First-principles data

## Ca2SnO4 (space group Imma), Sn vacancy, optimal growth conditions for forming the defect
r2SCAN with HSE06 band edges results
remark: further charges may be stable
formation energy at the VBM for charge state -4: 14.45 eV

## YAgMgF6 (space group P4_2nm), H interstitial defect, optimal growth conditions for forming the defect
r2SCAN with HSE06 band edges results
formation energy at the VBM for charge state +1: -0.31 eV
formation energy at the VBM for charge state 0: 2.98 eV
formation energy at the VBM for charge state -1: 5.20 eV

## SrCa2P2 (space group P-3m1), Ca vacancy, optimal growth conditions for forming the defect
r2SCAN+rVV10 with HSE06 band edges results
formation energy at the VBM for charge state +4: 1.40 eV
formation energy at the VBM for charge state +3: 1.56 eV
formation energy at the VBM for charge state +2: 1.80 eV
formation energy at the VBM for charge state +1: 2.58 eV
formation energy at the VBM for charge state 0: 3.35 eV
formation energy at the VBM for charge state -1: 3.53 eV

## ScInO3 (space group R-3), Sc vacancy, optimal growth conditions for forming the defect
r2SCAN with HSE06 band edges results
remark: further charges may be stable
formation energy at the VBM for charge state +3: 2.67 eV
formation energy at the VBM for charge state +2: 3.31 eV
formation energy at the VBM for charge state +1: 4.50 eV
formation energy at the VBM for charge state 0: 6.23 eV
formation energy at the VBM for charge state -1: 7.63 eV
formation energy at the VBM for charge state -2: 9.11 eV

## YAlTeO6 (space group P-31c), Mg dopant on an Y site, optimal growth conditions for forming the defect
r2SCAN with HSE06 band edges results
remark: further charges may be stable
formation energy at the VBM for charge state +1: 2.67 eV
formation energy at the VBM for charge state 0: 2.34 eV
formation energy at the VBM for charge state -1: 3.84 eV

## Sr2Zn2As3 (space group C2/m), O dopant on an As site, 4i site at (0.35, 0, 0.71), under the growth conditions most favorable for the defect
r2SCAN with HSE06 band edges results
remark: further charges may be stable
formation energy at the VBM for charge state +1: 1.84 eV
formation energy at the VBM for charge state -1: 3.04 eV

## two-layer pseudowollastonite (CaSiO3), interstitial Si, optimal growth conditions for forming the defect
r2SCAN with HSE06 band edges results
remark: further charges may be stable
formation energy at the VBM for charge state +4: -10.51 eV
formation energy at the VBM for charge state +3: -6.81 eV
formation energy at the VBM for charge state +2: -4.37 eV
formation energy at the VBM for charge state +1: 0.38 eV
formation energy at the VBM for charge state 0: 4.88 eV

## ZnO (space group F-43m), In on Zn's site, in the growth that favours it most
r2SCAN with HSE06 band edges results
remark: further charges may be stable
formation energy at the VBM for charge state +1: -1.79 eV

## MgAl2S4 (space group R-3m), Sc dopant on a Mg site, optimal growth conditions for forming the defect
r2SCAN+rVV10 with HSE06 band edges results
formation energy at the VBM for charge state +1: -2.05 eV

## Rb2CuTaSe4 (space group Fddd), Ta on the Cu site, optimal growth conditions for forming the defect
r2SCAN+rVV10 with HSE06 band edges results
remark: further charges may be stable
formation energy at the VBM for charge state +1: 0.73 eV
formation energy at the VBM for charge state 0: 1.90 eV
formation energy at the VBM for charge state -1: 4.68 eV

## Ca4P6O19 (space group P-1), interstitial H, in the growth that favours it most
r2SCAN with HSE06 band edges results
formation energy at the VBM for charge state +1: -2.40 eV
formation energy at the VBM for charge state -1: 6.17 eV

## CuC2N3 (space group Cmcm), N vacancy, site 4c at 0 0.28 0.25, in equilibrium with the phases into which the crystal would decompose
r2SCAN+rVV10 with HSE06 band edges results
formation energy at the VBM for charge state +1: 0.52 eV
formation energy at the VBM for charge state 0: 2.30 eV
formation energy at the VBM for charge state -1: 4.78 eV